tetragonal Sr₂CuGaO₃S in P4/nmm was studied in derived from r²SCAN and from the RPA on formation and cohesion (on r²SCAN's orbitals), where its formation energy difference (RPA − DFT) equals -0.05 eV atom⁻¹.